- PdSn with 1 of 12 Pd atoms replaced by Ni: DFT (r2SCAN) ΔV/V on formation from the elements -8.67 %, formation energy -0.539 eV/atom, energy relative to the lowest-energy decomposition products 0.010 eV/atom
- NiAl with 1 of 10 Ni atoms replaced by Ag: DFT (r2SCAN) ΔV/V on formation from the elements -10.4 %, formation energy -0.589 eV/atom, energy relative to the lowest-energy decomposition products 0.047 eV/atom
- PdGa$_5$: DFT (r2SCAN) ΔV/V on formation from the elements -7.45 %, formation energy -128.4 kJ/mol, energy relative to the lowest-energy decomposition products 7.2 kJ/mol, Young's modulus 114 GPa, bulk modulus B 86 GPa, rigidity modulus 44 GPa
- Au$_3$In$_2$ with 5 of 12 Au atoms replaced by Pd: DFT (r2SCAN) ΔV/V on formation from the elements -1.56 %, formation energy -0.359 eV/atom, energy relative to the lowest-energy decomposition products 0.012 eV/atom
- Ni$_2$Al$_3$ with 3 of 8 Ni atoms replaced by Pd: DFT (r2SCAN) ΔV/V on formation from the elements 0.12 %, formation energy -0.6907 eV/atom, energy relative to the lowest-energy decomposition products 0.0137 eV/atom
- Pt2Sn3 with In on 6 of 12 Sn sites: DFT (r2SCAN) ΔV/V on formation from the elements -3.66 %, formation energy -0.5910 eV/atom, energy relative to the lowest-energy decomposition products 0.0304 eV/atom
- AuSn$_4$: DFT (r2SCAN) ΔV/V on formation from the elements -0.19 %, formation energy -34.60 kJ/mol, energy relative to the lowest-energy decomposition products 15.00 kJ/mol
- PdSn$_3$: DFT (r2SCAN) ΔV/V on formation from the elements -5.93 %, formation energy -116.0 kJ/mol, energy relative to the lowest-energy decomposition products 5.6 kJ/mol
- Au$_4$Al with 6 of 16 Au atoms replaced by Zn: DFT (r2SCAN) ΔV/V on formation from the elements -0.905 %, formation energy -0.248 eV/atom, energy relative to the lowest-energy decomposition products 0.047 eV/atom
- AuSn$_2$ with 3/8 of the Au sublattice occupied by Co and 2/16 of the Sn sublattice by Pb: DFT (r2SCAN) ΔV/V on formation from the elements -2.51 %, formation energy -0.0655 eV/atom, energy relative to the lowest-energy decomposition products 0.0447 eV/atom
- Ag$_9$In$_4$ with 7/36 of the Ag sublattice occupied by Au and 3/16 of the In sublattice by Sn: DFT (r2SCAN) ΔV/V on formation from the elements -5.59 %, formation energy -0.0823 eV/atom, energy relative to the lowest-energy decomposition products 0.041 eV/atom
- Ag$_3$In with 7/15 of the Ag sublattice occupied by Pt and 1/5 of the In sublattice by Sn: DFT (r2SCAN) (remark: it fails the test of stability) ΔV/V on formation from the elements -9.26 %, formation energy -0.2611 eV/atom, energy relative to the lowest-energy decomposition products 0.0971 eV/atom
- Cu$_{10}$Sn$_3$ with 4 of 20 Cu atoms replaced by Pt: DFT (r2SCAN) (remark: it fails the test of stability) ΔV/V on formation from the elements -8.18 %, formation energy -0.144 eV/atom, energy relative to the lowest-energy decomposition products 0.083 eV/atom
- Cu$_4$Al with 6/16 of the Cu sublattice occupied by Ag and 1/4 of the Al sublattice by Sn: DFT (r2SCAN) ΔV/V on formation from the elements -2.57 %, formation energy -0.0504 eV/atom, energy relative to the lowest-energy decomposition products 0.076 eV/atom
- PdSn$_3$ with 1 of 8 Pd atoms replaced by Co: DFT (r2SCAN) ΔV/V on formation from the elements -6.68 %, formation energy -0.2622 eV/atom, energy relative to the lowest-energy decomposition products 0.0138 eV/atom
- Au3In with Ag on 4 of 18 Au sites and Sb on 2 of 6 In sites: DFT (r2SCAN) ΔV/V on formation from the elements -6.88 %, formation energy -0.0845 eV/atom, energy relative to the lowest-energy decomposition products 0.019 eV/atom
- Ni3Sn2 with Pb on 2 of 8 Sn sites: DFT (r2SCAN) ΔV/V on formation from the elements -14.28 %, formation energy -0.1703 eV/atom, energy relative to the lowest-energy decomposition products 0.0290 eV/atom
- Au$_5$Sn with 8/20 of the Au sublattice occupied by Zn and 2/4 of the Sn sublattice by In: DFT (r2SCAN) (remark: it fails the test of stability) ΔV/V on formation from the elements 1.22 %, formation energy -0.149 eV/atom, energy relative to the lowest-energy decomposition products 0.073 eV/atom
- Cu$_6$Sn$_5$ with 4 of 12 Cu atoms replaced by Ni: DFT (r2SCAN) ΔV/V on formation from the elements -8.54 %, formation energy -0.143 eV/atom, energy relative to the lowest-energy decomposition products -0.016 eV/atom
- Au$_2$Pb with 3/16 of the Au sublattice occupied by Ag and 1/8 of the Pb sublattice by Bi: DFT (r2SCAN) ΔV/V on formation from the elements -3.08 %, formation energy -0.0520 eV/atom, energy relative to the lowest-energy decomposition products 0.00023 eV/atom
- Au$_2$Al with 5/16 of the Au sublattice occupied by Ag and 4/8 of the Al sublattice by Zn: DFT (r2SCAN) ΔV/V on formation from the elements -2.02 %, formation energy -0.2211 eV/atom, energy relative to the lowest-energy decomposition products 0.0054 eV/atom
- NiSn with 1/10 of the Ni sublattice occupied by Co and 2/10 of the Sn sublattice by Al: DFT (r2SCAN) (remark: it fails the test of stability) ΔV/V on formation from the elements -8.39 %, formation energy -0.224 eV/atom, energy relative to the lowest-energy decomposition products 0.11 eV/atom
- CuAl with 3/10 of the Cu sublattice occupied by Ni and 2/10 of the Al sublattice by Zn: DFT (r2SCAN) ΔV/V on formation from the elements -0.944 %, formation energy -0.329 eV/atom, energy relative to the lowest-energy decomposition products 0.039 eV/atom
- Ni3Sn2 with Cu on 6 of 12 Ni sites: DFT (r2SCAN) ΔV/V on formation from the elements -11.6 %, formation energy -0.169 eV/atom, energy relative to the lowest-energy decomposition products 0.0055 eV/atom